DFT results

compound, symmetry, case, theory, remark, result
monoclinic gallia, -, Mo in an interstitial position (Mo_i), r²SCAN with HSE06 band edges, further charges may be stable, (+4/+3) thermodynamic transition level above the valence band edge 2.71 eV; (+4/+3) thermodynamic transition level below the conduction band edge 1.46 eV; (+3/+2) thermodynamic transition level above the valence band edge 2.77 eV; (+3/+2) thermodynamic transition level below the conduction band edge 1.41 eV
cerussite (lead carbonate), Pnma, interstitial O (O_i), DD-RSH-CAM, further charges may be stable, (+2/0) thermodynamic transition level above the valence band edge 1.65 eV; (+2/0) thermodynamic transition level below the conduction band edge 4.26 eV; (0/−2) thermodynamic transition level above the valence band edge 2.70 eV; (0/−2) thermodynamic transition level below the conduction band edge 3.21 eV
SBT (SrBi2Ta2O9), Aea2, Bi monovacancy (V_Bi), HSE, "By its imaginary polar vibration the perfect crystal would distort at 0 K, and these numbers are for the undistorted form", (+2/+1) thermodynamic transition level above the valence band edge 1.00 eV; (+2/+1) thermodynamic transition level below the conduction band edge 2.69 eV; (+1/−3) thermodynamic transition level above the valence band edge 1.73 eV; (+1/−3) thermodynamic transition level below the conduction band edge 1.97 eV
Ca4AsPO, I4mm, As monovacancy (V_As), DD-RSH-CAM, further charges may be stable, (+3/+2) thermodynamic transition level above the valence band edge 0.31 eV; (+3/+2) thermodynamic transition level below the conduction band edge 2.02 eV; (+2/+1) thermodynamic transition level above the valence band edge 1.06 eV; (+2/+1) thermodynamic transition level below the conduction band edge 1.28 eV; (+1/0) thermodynamic transition level above the valence band edge 2.34 eV; donor ionization energy (+1/0) 0.00 eV
HZO (HfZrO4), Pc, "La–Sc complex (La_Zr–Sc_Hf), an ordered alloy", r²SCAN, the host may rearrange around La_Zr–Sc_Hf(+1), (+1/0) thermodynamic transition level above the valence band edge 0.00 eV
MoLa2O6, I4_1/acd, "C-for-O substitution (C_O), site 32g at 0.17 0.08 0.84", r²SCAN with HSE06 band edges, -, (+4/+3) thermodynamic transition level above the valence band edge 1.04 eV; (+4/+3) thermodynamic transition level below the conduction band edge 2.96 eV; (+1/0) thermodynamic transition level above the valence band edge 1.98 eV; donor ionization energy (+1/0) 2.02 eV
hafnium disulphide (HfS2), Fd-3m, interstitial Hf (Hf_i), r²SCAN with HSE06 band edges, "Its formation energy is below zero at every Fermi level, so either the crystal takes up this defect in bulk, or a competing phase that would limit it isn't listed", (+1/0) thermodynamic transition level above the valence band edge 1.43 eV; donor ionization energy (+1/0) 0.00 eV
alpha-Al2O3, R-3c, C on Al's site next to Ca on Al's site, PBE0, the host may rearrange around C_Al–Ca_Al(+2), (+3/+2) thermodynamic transition level above the valence band edge 0.50 eV; (+2/+1) thermodynamic transition level above the valence band edge 1.04 eV